| Crystal | Space group | System | Theory | Remark | Result |
|---|---|---|---|---|---|
| Pt<sub>6</sub>BBi<sub>2</sub> | C2/m | - | r²SCAN | - | mean Bader charge (Pt) -0.40 e; mean Bader charge (B) 0.42 e; mean Bader charge (Bi) 0.98 e |
| FeTiWO6 | P42nm | - | r2SCAN+U | has imaginary modes | most imaginary phonon frequency -65 cm-1; highest phonon frequency 879 cm-1 |
| layered hexagonal MoMgN<sub>2</sub> | - | - | r2SCAN+SOC | The undoped crystal's own electrons and holes change the coefficient by 10 μV/K or more up to 10¹⁸ per cm³ at 900 K, and the second set's often at heavier doping and lower temperature too. Those values hang on the gap, and on giving electrons and holes the same relaxation time. r2SCAN usually makes a gap too narrow. HSE06 gives these bands a gap of 1.24 eV | undoped conductivity over relaxation time (a, 600 K) 0.0038 ×10¹⁸ per Ω m s; undoped conductivity over relaxation time (a, 900 K) 0.095 ×10¹⁸ per Ω m s; undoped conductivity over relaxation time (c, 600 K) 0.00068 ×10¹⁸ per Ω m s; undoped conductivity over relaxation time (c, 900 K) 0.019 ×10¹⁸ per Ω m s |
| Zr<sub>2</sub>Mg | R-3m | - | r²SCAN | - | energy of formation 0.0 eV/atom |
| Sr2Co2O5 | Cm | - | r2SCAN+U | - | effective density of valence states at 300 K 1.1e+20 per cm³; distance to the next valence band of its spin 0.37 eV; distance to the valence top of the other spin 0.16 eV |
| CTGS (TaGa<sub>3</sub>Ca<sub>3</sub>Si<sub>2</sub>O<sub>14</sub>) | - | - | rev-vdW-DF2 | - | bulk modulus 107 GPa |
| Li4Ag4In | P-3m1 | (10-12) surface | r²SCAN | - | work function 3.6 eV |
| omega-Zr | P6/mmm | - | r²SCAN | - | mean linear thermal expansion (1000 K) 7.3 ppm/K; mean linear thermal expansion (1300 K) 7.4 ppm/K |
| Hf2Pd2AlBi | I-42d | electrons | r2SCAN+SOC | The undoped crystal's own electrons and holes change the coefficient by 10 μV/K or more up to 10¹⁹ per cm³ at 600 K and up to 10²⁰ at 900 K, and the second set's often at heavier doping and lower temperature too. Those values hang on the gap, and on giving electrons and holes the same relaxation time. HSE06 gives these bands a gap of 0.56 eV | highest power factor over relaxation time (with a coefficient of at least 100 microvolt per K, 300 K) 10 ×10¹⁰ W/(m K² s) |
| Ag3Te2Se4 | C2/m | - | r2SCAN+rVV10 | - | absorption of a small sphere in water (400 to 700 nm) 26 μm²/μm³; absorption of a small sphere in water (700 to 1350 nm) 6.4 μm²/μm³ |
| Re<sub>4</sub>Sr<sub>11</sub>O<sub>24</sub> | I4<sub>1</sub>/a | - | r²SCAN | - | net moment 0.1 μB/atom |
| LiScSe<sub>2</sub> | P-42<sub>1</sub>m | - | HSE | - | lattice constant a 6.539 Å; lattice constant c 3.920 Å; density 4.157 g/cm³; mean distance to the nearest neighbour 2.589 Å; mean distance from Li to its 4 nearest neighbours 2.553 Å |